[r²SCAN] IrCuCdH6 (#5): r2SCAN gap without SOC = 1.04 eV
[r²SCAN] Na2HfTe3O12 (#166): r2SCAN gap without SOC = 2.43 eV
[r²SCAN] RbInH4 (#88): r2SCAN gap without SOC = 4.55 eV
[r²SCAN] AgHgS (#12): r2SCAN gap without SOC = 1.17 eV
[r²SCAN] LiBe2AlSe4 (#121): r2SCAN gap without SOC = 3.26 eV
[r²SCAN] TlTaWO6 (Ima2): r2SCAN gap without SOC = 3.75 eV
[r²SCAN] CsCdIrBr6 (P312): r2SCAN gap without SOC = 2.36 eV
[r²SCAN] Na2BaPbO4 (#121): r2SCAN gap without SOC = 2.10 eV
[r²SCAN] C6H15NO2 (P-1): r2SCAN gap without SOC = 5.54 eV
[r²SCAN] Sr3GeS4 (Pmm2): r2SCAN gap without SOC = 1.47 eV
[r²SCAN] K2LiAlCl6 (#225): r2SCAN gap without SOC = 4.86 eV
[r²SCAN] HgRh2S4 (Fd-3m): r2SCAN gap without SOC = 0.86 eV